DFT results

Experimentally, Cu2ZnSnSe4 (tetragonal, I-4) has a band gap of 1.0 eV. Within HSE06 hybrid DFT, Cu2ZnSnSe4 in I-42m is found to have a calculated least direct gap of 0.61 eV, a calculated band gap with spin-orbit coupling of 0.53 eV and a calculated least direct gap with spin-orbit coupling of 0.53 eV. Sr2ScSb2 in Ibam was studied in HSE06 hybrid DFT, where its calculated least direct gap equals 0.76 eV and its calculated band gap with spin-orbit coupling equals 0.40 eV.